First-principles data

Within DFT (PBEsol), a P<sub>i</sub><sup>×</sup> center in Al4 Ga4 N7 P1 [Cm, No. 8] (32-atom simulation cell) is found to have a calculated energy separation between the highest filled and lowest empty states of 0.000 eV.
stannite-type Cu<sub>2</sub>ZnGeTe<sub>4</sub> was studied in DFT (PBEsol), where its calculated energy separation between the highest filled and lowest empty states equals 0.000 eV and its calculated widest DOS gap near the Fermi level E<sub>F</sub> equals 0.259 eV.
Within PBEsol+D3, a Sb<sub>As</sub><sup>×</sup> center (site 1 of 4) in Al3 As4 In4 Sb3 [Imm2, No. 44] (28-atom simulation cell) is found to have a calculated energy separation between the highest filled and lowest empty states of 0.195 eV.
A neutral B-on-P antisite in B2NP [P-4m2] (64-atom cell) was studied in r2SCAN meta-GGA (remark: doubtful: the k-points may have missed a band edge, or a crossing of bands), where its calculated energy separation between the highest filled and lowest empty states equals 0.107 eV.